Computed values

At the r2SCAN+rVV10 level, Hg5Cd5Te2S8 in P21 shows a volume of the conventional unit cell of 1075 Å³ and a number of formula units Z of 2.
According to r2SCAN+rVV10, Ti12CuNi3 in I4/mmm has a volume of the conventional unit cell (32 atoms) of 484.3 Å³.
According to r2SCAN meta-GGA, Ca3LaGaSb4 in Pmn21 has a volume of the conventional unit cell of 565.0 Å³ and a number of formula units Z of 2.
At the r2SCAN meta-GGA level, Cu5In in R32 shows a volume of the conventional unit cell (hexagonal axes, 18 atoms) of 234.7 Å³.
According to DFT (PBEsol), Pb3Sn3S4Se2 in P3m1 has a volume of the conventional unit cell (Z = 1) of 305.9 Å³.
At the r2SCAN-L level, CrCl3 in Pm-3m shows a volume of the conventional unit cell of 79.95 Å³, a number of atoms in the cell of 4 and a volume per atom of 19.99 Å³.
At the HSE06 hybrid DFT level, LaLuY2O6 in R3 shows a volume of the conventional unit cell (hexagonal axes) of 446.4 Å³ and a number of formula units Z of 3.
At the PET-OMAD-S (machine-learned potential) level, pyrite-type P2Pt in Pa-3 shows a volume of the conventional unit cell of 184.7 Å³, a number of atoms in the cell of 12 and a volume per atom of 15.39 Å³.
At the r2SCAN meta-GGA level, As2CaCs3O8 in C2/m shows a volume of the conventional unit cell (28 atoms) of 528.9 Å³.
According to MACE-MPA-0 (machine-learned potential), C2SiW in P3m1 has a volume of the conventional unit cell of 46.44 Å³ and a number of formula units Z of 1.
At the r2SCAN meta-GGA level, Y36TaW5O72 in P-1 shows a volume of the conventional unit cell (Z = 1) of 1539 Å³.
At the DFT (PBEsol) level, AgClSrTe in P4/nmm shows a volume of the conventional unit cell of 204.2 Å³ and a number of atoms in the cell of 8.
According to r2SCAN meta-GGA, Cd2Mg2SeTe3 in Pmm2 has a volume of the conventional unit cell of 261.1 Å³ and a number of formula units Z of 1.
According to SevenNet-0 (machine-learned potential), InAlSn4N2 in P-6m2 has a volume of the conventional unit cell of 172.7 Å³ and a number of formula units Z of 1.
According to rev-vdW-DF2, transjordanite (Ni2P) has a volume of the conventional unit cell (9 atoms) of 99.72 Å³.
At the DFT-LDA level, B2 MgPd shows a volume of the conventional unit cell of 30.00 Å³ and a number of atoms in the cell of 2.